Simulation summary

cubic InAl<sub>3</sub>Sb<sub>4</sub> in P-43m, point defect V<sub>Al</sub> by r2SCAN+rVV10 with HSE06 band edges (remark: further charges may be stable) => double acceptor level (−/2−) above E<sub>v</sub> 0.69 eV, double acceptor level (−/2−) below E<sub>c</sub> 0.81 eV, triple acceptor level (2−/3−) above E<sub>v</sub> 0.87 eV, triple acceptor level (2−/3−) below E<sub>c</sub> 0.64 eV
Sr2MnCrO6 in P4/mmm by r2SCAN+U (remark: metallic, and in good metals electrons carry most of the heat) => Pugh ratio (K/G) 1.64, longitudinal wave velocity 7.74 km/s, transverse sound velocity 4.49 km/s, average elastic wave velocity v<sub>m</sub> 4.98 km/s, Debye temperature T<sub>D</sub> 666 K, κ<sub>min</sub> 1.9 W/m·K
monoclinic Y<sub>6</sub>Ge<sub>2</sub>TeSe<sub>3</sub> in C2/m by r2SCAN+rVV10 => average net Bader charge per Y atom 1.73 e, average net Bader charge per Ge atom -2.15 e, average net Bader charge per Te atom -1.46 e, average net Bader charge per Se atom -1.54 e
tetragonal Li<sub>2</sub>CdZrF<sub>8</sub> in I-4 by DFT (r2SCAN) => effective mass of holes in the a–b plane 25 mₑ, hole effective mass along [001] 11 mₑ
orthorhombic Ca<sub>2</sub>Pd<sub>2</sub>Ge in Fdd2 by DFT (r2SCAN) => bare plasma frequency ω<sub>pl</sub> 1.85 eV, r.m.s. Fermi speed 3.48 ×10⁵ m/s, ρ<sub>0λ</sub> product 55.6 ×10⁻¹⁶ Ω m², lowest plasma frequency ω<sub>p</sub> 1.02 eV, ω<sub>p</sub>,max 2.34 eV, figure of merit ρλ along the optimal transport axis 38.2 ×10⁻¹⁶ Ω m²
rhombohedral Mg<sub>2</sub>V<sub>2</sub>Rh<sub>5</sub>Al in R-3m, double counting: fixed, bands: r2scan, kelvin: 600 by r2SCAN+DMFT at 600 K with a fixed double counting => magnetic-ion character at the poorer band edge in DMFT, set to 0 if gapless or if a wide band determines the gap 0.00 %
Heusler Pd<sub>2</sub>HfIn by B3LYP => total magnetic moment per atom 0.00 μ_B/atom
monoclinic CrPSeS<sub>3</sub> in C2/m, 600 K by r2SCAN+rVV10 => v<sub>median</sub> of heat carriers along the axis of largest κ 2.6 km/s, median lifetime of the phonons responsible for heat conduction along the easiest heat-flow direction 12 ps